Formula  Symmetry  Functional  Mean atomic volume [A^3/atom]
Cr2Re2Mn  I4/mmm  PBE  13